{"compound": "C12H10Dy2O16", "space_group": "P-1", "method": "r2SCAN+rVV10", "remark": "4f levels left out", "calculated least direct gap slope with log volume [eV]": 0.13, "hydrostatic bulk modulus [GPa]": 37.1}